When a neutral Ti vacancy in TiCuAl (I4mm) (27-atom cell) is calculated with GGA-PBEsol, the density of states within about 0.4 eV of the Fermi energy is 0.733 states/eV per atom.
When Sr2MgH6 (P-3m1) is calculated with HSE06 hybrid DFT, the computed energy gap is 3.7 eV.